Simulation summary

DD-RSH-CAM run on Ag2CdSe4Si (space group I-42m, tetragonal), V_Se finished: (2+/0) defect level above the top of the valence band = 0.80 eV, (2+/0) defect level below the bottom of the conduction band = 1.00 eV, (0/1-) defect level above the top of the valence band = 1.25 eV, (0/1-) defect level below the bottom of the conduction band = 0.55 eV
r2SCAN+SOC run on AgCa2LaS4 (space group P2/m, monoclinic) finished: SOC-induced valence-band spin splitting = 0.00 meV, valence-band linear Rashba/Dresselhaus spin-splitting coefficient = 0.00 eV Å, spin-orbit-induced spin splitting in the conduction band = 0.00 meV, coefficient α of the linear-in-k spin splitting in the conduction band = 0.00 eV Å